First-principles data

DFT-r2SCAN gives Sc2MnH6 (space group Fm-3m) a cell volume V of 275.0 Å³ and a number of atoms in the cell of 36.
WC gives NaPtPS2O2 (space group Ima2) a cell volume V of 588.0 Å³ and a number of formula units Z of 4.
DFT-PBE predicts that Pt3PdGe2Si2 (space group Pm) has a cell volume V of 129.2 Å³ and a number of formula units Z of 1.
PET-OMAD-S (machine-learned potential) predicts that SnGeSTe (space group R3m) has a cell volume V (hexagonal axes) of 301.7 Å³ and a number of atoms in the cell of 12.
DFT-r2SCAN gives MgScPtRh (space group F-43m) a cell volume V of 256.7 Å³ and a number of atoms in the cell of 16.
r2SCAN+U predicts that BaMnCrO6 (space group P2_1/c) has a cell volume V (Z = 8) of 1019 Å³.
PET-OMat-S (machine-learned potential) predicts that Ga6BAs3Sb4 (space group R3m) has a cell volume V (hexagonal axes, 42 atoms) of 1076 Å³.
DFT-r2SCAN predicts that pyrochlore Y2Hf2O7 (space group Fd-3m) has a cell volume V (Z = 8) of 1144 Å³ and a volume per atom of 13.00 Å³.
PET-OMat-S (machine-learned potential) predicts that θ-Ni2Si has a cell volume V (6 atoms) of 65.68 Å³ and a volume per atom of 10.95 Å³.
r2SCAN+rVV10 gives PdSi4O9N2 (space group P-1) a cell volume V (16 atoms) of 221.4 Å³.
DFT-PBE gives CrSeBr (space group I4_1md) a cell volume V of 576.0 Å³, a number of atoms in the cell of 24 and a volume per atom of 24.00 Å³.
DFT-PBE gives Y3Si2F (space group P-4m2) a cell volume V of 141.4 Å³ and a number of atoms in the cell of 6.
PET-MAD-S 1.6+D3(BJ) (machine-learned potential) gives Cs2KBiBr6 (space group Fm-3m) a cell volume V (Z = 4) of 1633 Å³.
SevenNet-l3i5 (machine-learned potential) predicts that K3As5O9 (space group P31m) has a cell volume V (17 atoms) of 355.1 Å³ and a volume per atom of 20.89 Å³.
DFT-PBE gives BaMnSi (space group P2_13) a cell volume V of 312.1 Å³ and a number of formula units Z of 4.
PET-OMAD-S (machine-learned potential) predicts that VMo3N4 (space group P-6m2) has a cell volume V (Z = 1) of 76.12 Å³.
DFT-HSE06 gives CuZn2GaSe4 (space group I-4) a cell volume V of 362.4 Å³ and a number of formula units Z of 2.
DFT-r2SCAN gives TiF2 (space group P42/mnm) a cell volume V (6 atoms) of 78.54 Å³ and a volume per atom of 13.09 Å³.
DFT-r2SCAN gives CsAgC2 (space group P4/mmm) a cell volume V (4 atoms) of 121.8 Å³ and a volume per atom of 30.44 Å³.
r2SCAN+rVV10 predicts that K2TlSb2 (space group Pnma) has a cell volume V of 1503 Å³ and a number of atoms in the cell of 40.
PET-OMAD-S (machine-learned potential) predicts that HfV2MoN2 (space group Imm2) (remark: doubtful: it relaxed to a cell whose proportions differ from the given one's by over 8%) has a cell volume V (Z = 2) of 144.6 Å³.
DFT-r2SCAN gives GaB3N3P (space group R3m) a cell volume V (hexagonal axes) of 209.0 Å³ and a number of atoms in the cell of 24.
r2SCAN+rVV10 predicts that MgPtO3 (space group R-3) has a cell volume V (hexagonal axes) of 319.8 Å³, a number of atoms in the cell of 30 and a volume per atom of 10.66 Å³.
SOGGA predicts that Ga5N2P3 (space group Imm2) has a cell volume V of 319.7 Å³, a number of formula units Z of 2 and a volume per atom of 15.99 Å³.